Calculated properties

[r2SCAN] V6NiAu in Pm-3: colour CIELAB (L*) = 85, colour CIELAB (a*) = -2, colour CIELAB (b*) = 6, colour CIELAB (C*) = 7
[r2SCAN] rhombohedral Sc4PdZn2In in R-3m: interband ε2 (3 eV) = 11, interband ε2 (5 eV) = 10
[r2SCAN] tetragonal Zn2SnSiAs4 in I-4 (remark: signs depend on the cell's orientation): piezoelectric strain coefficient (d14) = 1.0 pC/N, piezoelectric strain coefficient (d15) = -0.3 pC/N, piezoelectric strain coefficient (d31) = -0.6 pC/N, piezoelectric strain coefficient (d36) = 2.1 pC/N
[r2SCAN] orthorhombic SrAgSn2 in Cmcm (remark: elastically unstable): density = 6.69 g/cm³
[r²SCAN + spin-orbit coupling] monoclinic Ba2Mg2Sb3 in C2/m (remark: The undoped crystal's own electrons and holes change the coefficient by 10 μV/K or more up to 10¹⁸ per cm³ at 600 K and up to 10¹⁹ at 900 K, and the second set's often at heavier doping and lower temperature too. Those values hang on the gap, and on giving electrons and holes the same relaxation time. r2SCAN usually makes a gap too narrow. HSE06 gives these bands a gap of 0.68 eV): undoped Seebeck coefficient (600 K) = 26 μV/K, undoped Seebeck coefficient (900 K) = 45 μV/K
[HSE06 + spin-orbit coupling] orthorhombic Ca3GeO in Pnma, conduction-band electrons: Seebeck coefficient at 300 K (doping 1e+18 per cm³) = -369 μV/K, Seebeck coefficient at 300 K (doping 1e+19 per cm³) = -184 μV/K, Seebeck coefficient at 300 K (doping 1e+20 per cm³) = -61 μV/K
[r2SCAN] tetragonal Ca4Ir2HgGe in I4/mcm: net moment = 0.0 μB per atom
[HSE06] BaLu2O4 in Pnma, O 1s core level: binding energy from the valence band top = 526.20 eV
[r2SCAN] La6AgIn2 in P-62m (remark: metallic, and in good metals electrons carry most of the heat): bulk over shear modulus = 2.22, longitudinal sound speed = 2.94 km/s, transverse sound speed = 1.56 km/s, mean sound speed = 1.74 km/s, Debye temperature = 162 K, minimum lattice thermal conductivity = 0.33 W/(m K)
[r2SCAN] YbPdTl in P31m, In substituting for Tl, 1 in 9: lattice constant a = 7.729 Å, lattice constant c = 3.876 Å, mean distance from the doped site to its 4 nearest neighbours = 2.794 Å, change in volume per atom = -0.251 %
[r2SCAN] shandite-type Ni3Sn2S2 in R-3m: quadrupole coupling size (S) = 0.621 MHz, highest NQR line (S) = 0.311 MHz
[r2SCAN] hexagonal Ti6CrSb2 in P-62m: shear modulus = 56.0 GPa, Young's modulus = 143 GPa, Poisson ratio = 0.28, density = 6.03 g/cm³, hydrostatic bulk modulus = 106 GPa, universal anisotropy index = 0.57
[r2SCAN] tetragonal HfNi2Al5 in I4/mmm: interband ε2 (0.5 eV) = 33, interband ε2 (0.75 eV) = 34, interband ε2 (1 eV) = 35, interband ε2 (1.25 eV) = 26, interband ε2 (1.5 eV) = 26, interband ε2 (2 eV) = 20
[r²SCAN with HSE06's shift] melt-quenched amorphous Al16Ge10.5Si7.6B2.2O63.6 (remark: a learned potential made the glass): calculated Tauc gap = 5.117 eV, refractive index at 633 nm = 1.599
[r2SCAN] rhombohedral Rb2Mg(SeO3)2 in R-3m: mean Bader basin volume (Rb) = 23.3 Å³, mean Bader basin volume (Mg) = 4.9 Å³, mean Bader basin volume (Se) = 13.8 Å³, mean Bader basin volume (O) = 15.9 Å³
[OFR2] orthorhombic HfTaCN in Pmma: density of states within about 0.2 eV of the Fermi level = 0.277 states/eV per atom
[r2SCAN] Rh4Cu in I4/mmm: energy of formation = 0.0 eV per atom
[r2SCAN] hexagonal NaEuPt2P2 in P63/mmc: energy of formation = -1.0 eV per atom
[r²SCAN+rVV10] Y4SiAsTe2 in P2/m: states at the Fermi level = 0.27 per eV per atom
[r2SCAN] monoclinic CrNi3Ir in P21/m: nearest neighbours (Ni–Ni) = 2.49 Å, nearest neighbours (Cr–Ir) = 2.53 Å, nearest neighbours (Ni–Ir) = 2.53 Å
[r2SCAN] tetragonal MnRhGe4(001) in I4/mcm: work function = 3.8 eV
[r²SCAN+U] SrFeO3 in C2/m: calculated least direct gap = 2.70 eV
[r2SCAN] orthorhombic Mg2Zr3PdPt2Al in Amm2: states at the Fermi level per eV per atom of its element (Zr 4d) = 0.90, states at the Fermi level per eV per atom of its element (Pd 4d) = 0.15, states at the Fermi level per eV per atom of its element (Pt 5d) = 0.17, states at the Fermi level per eV per atom of its element (Al 3p) = 0.48
[r2SCAN] trigonal Cu2ScAlO4 in P-3m1: rms displacement along one axis at 298 K (Cu) = 0.107 Å, rms displacement along one axis at 298 K (Sc) = 0.077 Å, rms displacement along one axis at 298 K (Al) = 0.067 Å, rms displacement along one axis at 298 K (O) = 0.073 Å
[r²SCAN+rVV10] Ba3PbBr8 in I4/mmm: nearest neighbours (Pb–Br) = 3.21 Å, nearest neighbours (Ba–Br) = 3.30 Å
[r2SCAN] cubic Li4Al3Ge3O12Br in P-43n: strongest infrared line = 818 cm-1, strongest infrared line's intensity = 5371 km/mol, total infrared intensity = 12175 km/mol, highest polar longitudinal frequency = 908 cm-1
[r2SCAN] tetragonal PrNi2B2C in I4/mmm: elastic constant (C11) = 295 GPa, elastic constant (C12) = 118 GPa, elastic constant (C13) = 138 GPa, elastic constant (C33) = 248 GPa, elastic constant (C44) = 63.8 GPa, elastic constant (C66) = 119 GPa
[r2SCAN] orthorhombic LiCeGe2 in Pnma: shear modulus = 44.9 GPa, Young's modulus = 107 GPa, Poisson ratio = 0.19, density = 5.78 g/cm³, hydrostatic bulk modulus = 54.6 GPa, universal anisotropy index = 0.64
[r²SCAN+U+rVV10] alpha-molybdenum(II) chloride: energy of formation = -0.8 eV per atom [lab value: formation enthalpy = -67.4 kcal/mol, or -0.974 eV/atom (298 K)]
[r²SCAN with HSE06 band edges] orthorhombic LaV2O6(IO3) in Pbcm, zirconium at the lanthanum position (Zr(La)), in equilibrium with the phases into which the crystal would decompose: formation energy with Fermi level in mid gap = 1.28 eV
[r²SCAN+rVV10] melt-quenched amorphous Ge5Si2S3 (remark: a learned potential made the glass): density = 3.75 g/cm³
[r2SCAN] trigonal Sc3ZrZn8 in P3m1: volume = 17 Å³ per atom